Calculated properties

Crystal & Space group & Method & Result \\
\hline
NiRh2Ga3 & P4/mmm, tetragonal & r²SCAN & energy above hull 31 meV/atom; cohesive energy 4.60 eV/atom; states at Fermi level 0.46 per eV per atom; unenhanced Sommerfeld coefficient 6.42 mJ/(mol K²); density 10.07 g/cm³ \\
BaAg3Sn & Imma, orthorhombic & r²SCAN & energy above hull 99 meV/atom; cohesive energy 3.03 eV/atom; states at Fermi level 0.37 per eV per atom; unenhanced Sommerfeld coefficient 4.40 mJ/(mol K²); density 7.05 g/cm³; formation energy with spin-orbit coupling -0.250 eV/atom \\
ScFe2RuC & P4/mmm, tetragonal & r²SCAN & energy above hull 145 meV/atom; cohesive energy 5.61 eV/atom; states at Fermi level 0.34 per eV per atom; unenhanced Sommerfeld coefficient 4.05 mJ/(mol K²); density 7.21 g/cm³ \\
CaFe2In3 & Cmcm, orthorhombic & r²SCAN & energy above hull 264 meV/atom; cohesive energy 3.13 eV/atom; states at Fermi level 0.42 per eV per atom; unenhanced Sommerfeld coefficient 5.88 mJ/(mol K²); density 6.32 g/cm³ \\